formula & symmetry & case & theory & result & experiment \\
\hline
FrTa(AsO$_{4}$)$_{2}$ & C2/m, #12 & - & r2SCAN & V/N 18 Å³ per atom & - \\
AgZn$_{6}$Al$_{2}$ & C2/m, #12 & - & r2SCAN & DOS(E$_{F}$) 0.21 per eV per atom & - \\
Y$_{6}$Ni$_{2}$Zn & Immm, #71 & - & r2SCAN & interband imaginary permittivity ε″ at 0.5 eV 57; interband imaginary permittivity ε″ at 0.75 eV 49; interband imaginary permittivity ε″ at 1 eV 38; interband imaginary permittivity ε″ at 1.25 eV 29; interband imaginary permittivity ε″ at 1.5 eV 26; interband imaginary permittivity ε″ at 2 eV 17 & - \\
mullite-type NdMn$_{2}$O$_{5}$ & - & - & r²SCAN+U & modulus of rigidity (G) 83.0 GPa; Young modulus 214 GPa; ν 0.29; mass density 5.96 g cm⁻³; bulk modulus B 164 GPa; universal elastic anisotropy (A$_{U}$) 0.34 & density 5.98 g/cm³ (X-ray) \\
TlVO$_{2}$(SO$_{4}$)·3H$_{2}$O & P2$_{1}$, #4 & - & r²SCAN shifted to the HSE06 gap & threshold energy for direct absorption of 1 per micrometer 4.11 eV; calculated absorption onset relative to the band gap 0.04 eV; threshold energy for direct absorption of 10 per micrometer 4.63 eV; coefficient of direct absorption for 589 nm light 0.00 per μm; limiting efficiency of a 0.5-micrometre-thick solar cell based on the direct absorption spectrum 0.0 % & - \\
Zr3AgN & Cmcm & (011) surface & r2SCAN & workfunction 3.6 eV & - \\
MnTi2O4 & P41 & - & r²SCAN+U & calculated min. direct gap 1.22 eV & - \\
Os$_{4}$IrCoSi$_{2}$ & P$\bar{4}$m2, #115 & - & LDA & incompressibility 351 GPa & - \\